1. trigonal SrSi2 (space group P-3m1): r2SCAN volume of the unit cell 70.57 Å³, number of atoms in the cell 3
2. monoclinic GeSi2N4 (space group Pm): GFN1-xTB (tight binding) volume of the unit cell 165.1 Å³, number of formula units Z 2
3. monoclinic Hg2BeTe3 (space group Cc): r2SCAN volume of the unit cell (Z = 4) 730.1 Å³
4. rhombohedral SnGeSeTe (space group R3m): MACE-MPA-0 (machine-learned potential) volume of the unit cell (hexagonal axes, 12 atoms) 343.6 Å³